crystal, space group, functional, remark, result
FeCoSi, No. 156, r2SCAN, -, volume of the unit cell 64.14 Å³; number of formula units Z 2; volume per atom 10.69 Å³
ordered GaP0.5Sb0.5, No. 122, r2SCAN+D3(BJ), -, volume of the unit cell (16 atoms) 380.3 Å³
Ti2TaAl3, No. 65, PBEsol, -, volume of the unit cell 191.3 Å³; number of atoms in the cell 12
Sr2UMoO6, No. 14, r2SCAN+U, -, volume of the unit cell (Z = 2) 288.2 Å³
antimony pentoxide, No. 15, r2SCAN, -, volume of the unit cell (Z = 4) 403.5 Å³
B4P3Bi, No. 121, optB88-vdW, -, volume of the unit cell 223.0 Å³; number of atoms in the cell 16
In2SbP, P-4m2, SevenNet-l3i5 (machine-learned potential), -, volume of the unit cell 125.4 Å³; number of atoms in the cell 4
TiCu5, Cmmm, r2SCAN, -, volume of the unit cell (12 atoms) 148.2 Å³
Mg2Rh, No. 123, r2SCAN, -, volume of the unit cell 58.32 Å³; number of formula units Z 1; volume per atom 19.44 Å³
C14H17N3, No. 2, r2SCAN+rVV10, -, volume of the unit cell (68 atoms) 623.6 Å³
BeZn4S4Te, No. 160, PET-MAD-S 1.6 (machine-learned potential), -, "volume of the unit cell (hexagonal axes, 30 atoms) 605.9 Å³; volume per atom 20.20 Å³"
1T-vanadium diselenide, -, HSE06+D3, -, volume of the unit cell 57.06 Å³; number of atoms in the cell 3
Si(BO3)Cl, No. 4, r2SCAN+rVV10, -, volume of the unit cell 191.6 Å³; number of formula units Z 2
B2 TaRu, Pm-3m, PBE, -, volume of the unit cell (Z = 1) 31.96 Å³
ordered Cd0.5Zn0.5Te, No. 115, PBE, doubtful: the cell may not be fully relaxed, volume of the unit cell (4 atoms) 131.1 Å³
ordered Mg0.4Cd0.6Se, No. 166, PET-OMAD-S (machine-learned potential), -, volume of the unit cell (hexagonal axes) 646.8 Å³; number of atoms in the cell 30